First-principles data

compound	symmetry	theory	upper limit of the energy barrier to polarisation reversal [meV/atom]	upper bound on the polar well depth [meV/atom]	upper bound on the ideal switching field [MV/cm]	excess energy of the non-polar reference phase over the polar crystal [meV/atom]
SrGeS₂	Pmc2₁	r2SCAN	87.0	87.0	20.7	87.0
GaAlO3	Pna21	r2SCAN	145	137	157	145
InVSbF₆	P3	r²SCAN+U+rVV10	78.7	78.7	144	78.7
aluminum tantalate	I4₁md	r2SCAN	199	59.3	103	59.3